Computed values

## PtAgCuIn (space group Pmmm)
SevenNet-l3i5 (machine-learned potential) results
unit cell volume: 66.28 Å³
number of atoms in the cell: 4

## WMoSiN (space group Pmm2, No. 25)
GGA-PBE results
unit cell volume: 51.81 Å³
number of formula units Z: 1

## CaAu2In (space group P4/mmm)
PET-OMAD-S (machine-learned potential) results
unit cell volume: 83.36 Å³
number of formula units Z: 1

## bromine monochloride (space group C2/m, No. 12)
r2SCAN+rVV10 results
unit cell volume: 1324 Å³
number of formula units Z: 20

## GaB₂P₂Sb (space group P3m1, No. 156)
MS0 results
unit cell volume: 99.48 Å³
number of atoms in the cell: 6

## Li₂TlBi (space group P6₃/mmc, No. 194)
r2SCAN+rVV10 results
unit cell volume: 180.2 Å³
number of formula units Z: 2

## Ca4SiN4 (space group P-1)
r²SCAN results
unit cell volume (Z = 2): 260.3 Å³

## K₂CeBiS₄ (space group P2/m, No. 10)
r2SCAN+rVV10 results
unit cell volume (Z = 1): 219.0 Å³

## Mg₂Sb₂S₄BrCl (space group Cm, No. 8)
PET-OMAD-S (machine-learned potential) results
unit cell volume: 445.4 Å³
number of atoms in the cell: 20

## SrOsPH (space group P4/nmm, No. 129)
r2SCAN+rVV10 results
unit cell volume (Z = 2): 136.6 Å³

## Ta₃Ru₄Zn (space group R3̄m, No. 166)
PET-OMat-S (machine-learned potential) results
unit cell volume (hexagonal axes): 369.8 Å³
number of formula units Z: 3
volume per atom: 15.41 Å³

## K2AuBi (space group Cmcm)
r2SCAN+rVV10 results
unit cell volume: 548.0 Å³
number of formula units Z: 4

## Sn₃S₅ (space group C2/m, No. 12)
r2SCAN+rVV10 results
unit cell volume (Z = 4): 817.9 Å³
volume per atom: 25.56 Å³

## NaFeAs (space group P4/nmm)
PET-MAD-S 1.6 (machine-learned potential) results
unit cell volume: 103.7 Å³
number of atoms in the cell: 6

## MoIr (space group Pm3̄m, No. 221)
GGA-PBEsol results
unit cell volume: 30.10 Å³
number of formula units Z: 1

## K₂ThBr₆ (space group P3̄1m, No. 162)
rVV10 results
unit cell volume (Z = 1): 349.8 Å³